First-principles data

According to r2SCAN, Se4 Si1 Zn2 (space group I-42m, no. 121) (T/K = 300) has a 50% thermal conductivity accumulation frequency of 40 cm^-1 and a 90% thermal conductivity accumulation frequency of 71 cm^-1.

According to r²SCAN+U+rVV10, Cl12 Cu5 Ir1 (space group C2/m, no. 12) has a net magnetic moment μ of 0.22 μ_B/atom.

At the r2SCAN level, Ir2 Rh1 Ta1 (space group P4/mmm, no. 123) (remark: metallic, and in good metals electrons carry most of the heat) shows an electronic contribution to the thermal conductivity at 300 K (Wiedemann–Franz law) of 88 W/m·K, a ratio of bulk modulus to shear modulus of 1.60, a v_l of 5.66 km/s, a v_t of 3.31 km/s, a v_m of 3.67 km/s, a Debye characteristic temperature of 446 K and a glass limit of κ_lat of 1.1 W/m·K.

At the PBEsol level, Hf5 Te4 (space group I4/m, no. 87) shows an electron-phonon coupling strength of 0.40, a partial λ of the lowest three phonon branches relative to λ_tot of 30 %, a superconducting critical temperature T_c of 0.17 K, a T_c^aniso of 0.20 K, a McMillan superconducting critical temperature of 0.20 K and a Tc (Allen-Dynes) of 0.21 K.

According to r2SCAN, Al2 Cr1 Cu1 Ir2 Zr2 (space group P-4m2, no. 115) has a Zr 4d orbital occupancy per atom of 3.2, a band center ε_4d − E_F of occupied Zr states of -3.09 eV, a Cr 3d orbital occupancy per atom of 5.0, a band center ε_3d − E_F of occupied Cr states of -2.54 eV, an Ir 5d orbital occupancy per atom of 8.0 and a band center ε_5d − E_F of occupied Ir states of -3.37 eV.

At the GW (G0W0 from r²SCAN) level, BaSrHfSnO6 (space group F-43m) shows a computed direct band gap of 6.40 eV, a spectral weight of the quasiparticle peak at the VBM of 0.77, a spectral weight of the quasiparticle peak at the CBM of 0.84, a computed band gap with SOC of 6.40 eV and a computed E_g^dir (with SOC) of 6.40 eV.

According to HSE06, Ba1 Pd1 Sn1 (space group P63/mmc, no. 194) has a lowest Γ-point phonon frequency excluding acoustic modes (imaginary reported as negative) of 44.22 cm^-1.

According to r2SCAN, Ba5 Sn1 Zn2 (space group I4/mcm, no. 140) has a logarithmic volume derivative of the magnetic moment of 0.27.

According to r2SCAN, the dilute limit of Ga doping in La1 Mn1 Si2 (space group Cmcm, no. 63) (remark: it replaces Si) has a ΔH_sol at saturation of 0.11 eV and a relaxation volume ΔV_rel of 2.4 Å³ per solute atom.

According to LDA, LiNi2P2 (space group I4/mmm) has a computed band-gap energy of 0.00 eV.

At the r2SCAN level, In2 O6 Ti1 Zn1 (space group R3, no. 146) (remark: signs depend on the cell's orientation) shows a linear electrooptic coefficient r33 (ionic term) of 14.5 pm/V, a linear electrooptic coefficient r13 (ionic term) of 5.92 pm/V, a linear electrooptic coefficient r51 (ionic term) of 2.37 pm/V, a linear electrooptic coefficient r11 (ionic term) of -1.69 pm/V, a linear electrooptic coefficient r22 (ionic term) of -0.75 pm/V and a linear electrooptic coefficient r41 (ionic term) of 0.30 pm/V.

At the r²SCAN+rVV10 level, the 121Sb Mössbauer spectrum of Ba6BiSb2At3 (space group C2/m) shows an isomer shift at Sb nuclei (InSb standard) of 1.15 mm/s, a Mössbauer quadrupole coupling of antimony of -1.97 mm/s, a principal EFG component V_zz at the Sb site of 4.49 ×10²¹ V/m² and an EFG asymmetry parameter η at the Sb site of 0.06.

At the r²SCAN+rVV10 shifted to the HSE06 gap level, Fr4O5Te (space group I4) shows a n(E ⊥ c) at 589 nm of 1.90 and a refractive index along the c axis at 589 nm of 1.83.

At the r2SCAN level, Cu1 Nb1 Ti2 (space group P4/mmm, no. 123) shows a ⟨V_Bader⟩(Ti) of 12.0 Å^3, a ⟨V_Bader⟩(Nb) of 20.9 Å^3 and a ⟨V_Bader⟩(Cu) of 18.7 Å^3.

At the PBEsol level, Ga1 Se2 Y3 (space group Immm, no. 71) shows a K_0 of 76 GPa.

According to r2SCAN, Ga4 Sc2 Y1 (space group Immm, no. 71) has an imaginary part of the dielectric constant due to interband transitions at 0.5 eV of 35, an imaginary part of the dielectric constant due to interband transitions at 0.75 eV of 28, an imaginary part of the dielectric constant due to interband transitions at 1 eV of 24, an imaginary part of the dielectric constant due to interband transitions at 1.25 eV of 22, an imaginary part of the dielectric constant due to interband transitions at 1.5 eV of 28 and an imaginary part of the dielectric constant due to interband transitions at 2 eV of 14.

At the r²SCAN+U level, double perovskite La2CoIrO6 (remark: may be too low, without LO-TO splitting) shows an ω_max of 652 cm^-1.

At the LDA level, Cu7 Fe1 (space group Fm-3m, no. 225) (remark: not the ground state) shows a density of states N(E) averaged over approximately E_F ± 0.2 eV of 0.927 states/eV per atom, a spin polarization near the Fermi level of -72.13 % and a largest atomic spin magnetic moment of 2.325 Bohr magnetons.

At the HSE06 level, C6H5Ag2ClO5S (space group P21/c, no. 14) shows a computed direct band gap of 3.60 eV and a computed band gap with SOC of 3.59 eV.

According to r²SCAN+rVV10, melt-quenched amorphous Al0.69Ba0.17Hf0.14O1.485 (remark: a learned potential made the glass) has an electronic dielectric constant of 2.98 and a static dielectric constant ε_0 of 10.3.

According to HSE06, Cu2 Ir3 (10-11) (space group R-3m, no. 166) (t_film = 9.2 Å) has a density of states N(E) averaged over approximately E_F ± 0.2 eV of 0.678 states/eV per atom.

According to r2SCAN, Mg2 Zn6 Zr1 (space group P6/mmm, no. 191) has a real part ε_1 of the complex permittivity for 633 nm light of -14 and an imaginary permittivity ε″ at 633 nm of 19.

According to PBEsol, Ba1 Mg1 O8 Si2 Sr2 (space group P-3m1, no. 164) (same cell size and shape as BaCa2MgSi2O8) has a lowest Γ-point phonon frequency excluding acoustic modes (imaginary reported as negative) of 67.62 cm^-1.

According to r²SCAN+rVV10, a Fm-3m Cu(100)/Fm-3m ScN(100) junction (remark: this method failed a lab check: work of separation) has an ideal work of separation of 1.57 J m⁻².

According to r2SCAN, Ca3 Sr7 (space group C2/m, no. 12) has a ΔE_f of 0.00 eV per atom.

At the r2SCAN level, holmium oxychloride (HoOCl) (space group P4/nmm, no. 129) (T/K = 600) shows a lattice thermal conductivity κ_L of 2.6 W/m·K, a lattice thermal conductivity without isotope scattering of 2.6 W/m·K, a lattice thermal conductivity κ_L for 100 nm grains of 2.4 W/m·K, a lattice thermal diffusivity (D_lat) of 1.1 mm²/s, a volumetric specific heat at constant volume of 2.40 MJ/(m³ K) and a specific-heat-weighted anharmonic phonon linewidth in percent of frequency of 5.4.

At the r2SCAN level, Sc2Ga5Al (space group Pbam) shows an imaginary part of the dielectric constant due to interband transitions at 3 eV of 15 and an imaginary part of the dielectric constant due to interband transitions at 5 eV of 10.

According to r2SCAN, Ge2 Pd2 Sm1 (space group I4/mmm, no. 139) has a principal EFG component V_zz at the Pd site of 1.84 ×10²¹ V/m², an EFG asymmetry parameter η at the Pd site of 0.00, a size of the Pd NMR quadrupolar coupling C_Q of 29.4 MHz, a frequency of the uppermost Pd NQR line of 8.82 MHz, a principal EFG component V_zz at the Ge site of 5.36 ×10²¹ V/m² and an EFG asymmetry parameter η at the Ge site of 0.00.

At the r²SCAN+rVV10 level, In2 Mg2 S1 Se4 (space group P-3m1, no. 164) shows a mean atoms-in-molecules (AIM) charge on Mg of 1.69 e, a mean atoms-in-molecules (AIM) charge on In of 1.12 e, a mean atoms-in-molecules (AIM) charge on Se of -0.99 e and a mean atoms-in-molecules (AIM) charge on S of -1.67 e.

At the r2SCAN level, Fe1 Zn1 (space group Pmma, no. 51) shows a closest Fe–Fe contact distance of 2.50 Å and a closest Zn–Zn contact distance of 2.57 Å.

According to r2SCAN, thulium oxysulfide (Tm2O2S) (space group P-3m1, no. 164) (T/K = 600) has a 50% thermal conductivity accumulation frequency of 71 cm^-1 and a 90% thermal conductivity accumulation frequency of 157 cm^-1.

According to HISS, Ni1 Pd1 Zn2 (space group P4/mmm, no. 123) (remark: without LO-TO splitting) has an ω_max(Γ) of 243 cm^-1.